DFT results

According to PBEsol+D3(BJ), Hg₅SeTe₄ (Imm2) has a volume of the unit cell of 662.9 Å³ and a number of formula units Z of 2. According to PBEsol, Au₄Ba₂Ga₄HfZr (Imm2) has a unit cell volume of 536.2 Å³ and a number of formula units Z of 2.